Computed values

When paratellurite (tellurium dioxide) is calculated with r2SCAN+rVV10, the cell volume (Z = 4) is 174.8 Å³.
We ran r2SCAN+D3(BJ) on 1T-platinum disulfide and found that its cell volume is 55.50 Å³, its number of atoms in the cell is 3 and its volume per atom is 18.50 Å³.
When BaLa2ZnSe5 (space group I4/mcm) is calculated with HSE06 hybrid DFT, the cell volume is 985.8 Å³, the number of formula units Z is 4 and the volume per atom is 27.38 Å³.
When Ti2Zr2N (space group P4/mmm) is calculated with HSE12, the cell volume (5 atoms) is 81.12 Å³.
We ran r2SCAN+rVV10 on RuIr2O7 (space group P-1) and found that its cell volume is 419.2 Å³ and its number of formula units Z is 4.
When MgPb3 (space group P-6m2) is calculated with DFT (PBE), the cell volume (Z = 1) is 118.8 Å³.
When Au2Ge (space group P63/mmc) is calculated with PET-OMAD-S (machine-learned potential), the cell volume is 105.2 Å³ and the number of atoms in the cell is 6.
When LaSbTe (space group I4/mmm) is calculated with r2SCAN+rVV10, the cell volume (Z = 4) is 372.8 Å³.
We ran r2SCAN meta-GGA on MgLaNi2Bi2 (space group P-3m1) and found that its cell volume (6 atoms) is 129.3 Å³.
When Ba2SrP2O6 (space group C2/m) is calculated with r2SCAN meta-GGA, the cell volume (Z = 2) is 347.2 Å³ and the volume per atom is 15.78 Å³.
We ran DFT (PBEsol) on Ag2Ga2SeSTe2 (space group C2) and found that its cell volume is 412.6 Å³ and its number of formula units Z is 2.
When BaGeN (space group P4/nmm) is calculated with r2SCAN meta-GGA, the cell volume is 133.9 Å³, the number of formula units Z is 2 and the volume per atom is 22.32 Å³.
When ruthenium monosilicide (RuSi) (space group Fm-3m) is calculated with AM05, the cell volume is 112.5 Å³ and the number of atoms in the cell is 8.
We ran r2SCAN meta-GGA on Mo2GaC MAX phase (space group P63/mmc) and found that its cell volume (8 atoms) is 105.9 Å³.
When ZnHg3Te4 (space group P-43m) is calculated with Stillinger-Weber (force field), the cell volume is 258.5 Å³, the number of formula units Z is 1 and the volume per atom is 32.31 Å³.
When Cd3Sn3BiAs2Sb3 (space group Cm) is calculated with HSE06 hybrid DFT, the cell volume is 795.9 Å³ and the number of formula units Z is 2.
We ran vdW-DF3-opt2 on SrSb (space group Immm) and found that its cell volume (Z = 4) is 308.7 Å³.
We ran r2SCAN+D3(BJ) on SnSbBr (space group P3m1) and found that its cell volume is 96.91 Å³ and its number of atoms in the cell is 3.
We ran r2SCAN meta-GGA on Mo3Al2Si4 (space group C2) and found that its cell volume is 249.7 Å³ and its number of formula units Z is 2.
We ran r2SCAN meta-GGA on KBaAs (space group P63/mmc) and found that its cell volume (6 atoms) is 200.6 Å³.
When YLiOTe (space group P3m1) is calculated with MACE-MPA-0 (machine-learned potential), the cell volume is 84.81 Å³ and the number of atoms in the cell is 4.
When sodium trithiocarbonate (Na2CS3) (space group C2/c) is calculated with r2SCAN meta-GGA, the cell volume is 615.4 Å³ and the number of formula units Z is 4.
When ScBP2 (space group Amm2) is calculated with DFT (PBEsol), the cell volume (32 atoms) is 494.9 Å³.
When La2SnSe5 (space group Pbam) is calculated with r2SCAN+rVV10, the cell volume (Z = 2) is 408.3 Å³.
When CaNi2Al2 (space group P4/nmm) is calculated with r2SCAN meta-GGA, the cell volume is 166.8 Å³, the number of atoms in the cell is 10 and the volume per atom is 16.68 Å³.
When AsSeI (space group P3m1) is calculated with r2SCAN meta-GGA, the cell volume is 90.30 Å³, the number of formula units Z is 1 and the volume per atom is 30.10 Å³.
When LaScCo4Ni2C2 (space group I4/mmm) is calculated with DFT-LDA, the cell volume is 227.3 Å³ and the number of atoms in the cell is 20.
We ran r2SCAN+rVV10 on Ba8SbP3Br4 (space group R-3m) and found that its cell volume (hexagonal axes, 48 atoms) is 1829 Å³ and its volume per atom is 38.11 Å³.
When AgCu2PS4 (space group Pmn21) is calculated with r2SCAN meta-GGA, the cell volume is 295.5 Å³, the number of formula units Z is 2 and the volume per atom is 18.47 Å³.
When In2AlSb3 (space group P3m1) is calculated with PET-MAD-S 1.6+D3(BJ) (machine-learned potential), the cell volume is 195.2 Å³ and the number of atoms in the cell is 6.
When SrAu2In2 (space group P4/nmm) is calculated with MACE-MPA-0 (machine-learned potential), the cell volume is 260.7 Å³ and the number of atoms in the cell is 10.
When Cs2Cu4O3 (space group C2/m) is calculated with r2SCAN+rVV10, the cell volume (Z = 4) is 812.2 Å³.